Calculated properties

| Crystal | Space group | Case | Functional | Remark | Result |
|---|---|---|---|---|---|
| Ba2Gd(CO3)2F3 | Pbcn | at 600 K | r2SCAN meta-GGA | - | median free path (heat carriers) 9.0 nm; median speed (heat carriers) 2.2 km/s; median lifetime (heat carriers) 4.0 ps |
| TaRbCs2S2Se2 | P2 | - | DFT (PBEsol) | - | volume 36.4 Å³/atom |
| Ba3Bi2P4O16 | C2/c | K-on-Ba substitution, site (0.22, 0.06, 0.77), multiplicity 8, Wyckoff letter f | r2SCAN with HSE06 band edges | further charges may be stable | zero phonon line (electron capture at charge 0) 4.00 eV; relaxation energy (electron capture at charge 0) 1.34 eV; mean phonon energy (electron capture at charge 0) 71 meV; classical barrier to nonradiative capture (electron capture at charge 0) 1.33 eV; emission peak if radiative (electron capture at charge 0) 2.67 eV; emission width at 300 K (electron capture at charge 0) 0.77 eV |
| monoclinic ZrO2 | P21/c | Ga on Zr's site next to Nb on Zr's site | HSE06 hybrid DFT | the host may rearrange around Ga_Zr–Nb_Zr(+2); shallow levels aren't counted | highest stable charge 2 e |
| SnLa4PTe2 | P2/m | - | r2SCAN+rVV10 | - | field gradient Vzz (Sn) 1.66 ×10²¹ V/m²; field gradient's asymmetry (Sn) 0.34; field gradient Vzz (P) -0.56 ×10²¹ V/m²; field gradient's asymmetry (P) 0.95 |
| TlBr5 | Cm | - | HSE06 hybrid DFT | - | theoretical least direct gap 2.70 eV; theoretical band gap with spin-orbit coupling 2.55 eV; theoretical least direct gap with spin-orbit coupling 2.66 eV |
| Zr3O | P6322 | - | r2SCAN meta-GGA | - | resistivity rise at 300 K 0.37 % per K; resistivity at 77 K 17 μΩ cm; resistivity of 8nm wire along best of three axes at 300 K 72 μΩ cm; current weighted mean free path at 300 K 2.3 nm; Drude lifetime at 300 K 7.3 fs; electronic thermal conductivity by Wiedemann Franz at 300 K 6.6 W/(m K) |
| TiCs3F6 | I4/mmm | - | DFT (PBEsol) | - | volume 21.6 Å³/atom |
| LaEr3S6 | P21/m | - | HSE06 hybrid DFT | 4f levels left out | theoretical band gap 1.81 eV |
| In2AgCuSe2Te2 | P1 | - | r2SCAN meta-GGA | doubtful: the gap is so narrow that the bands may be inverted | hole mass (harmonic mean over directions) 0.134 m_e |
| Pd7Co | Fm-3m | - | HSE12 | - | volume 14.8 Å³/atom |
| Ga9Pt2Yb3 | Immm | - | r2SCAN meta-GGA | - | nearest neighbours (Ga–Ga) 2.53 Å; nearest neighbours (Pt–Ga) 2.60 Å; nearest neighbours (Yb–Ga) 3.03 Å |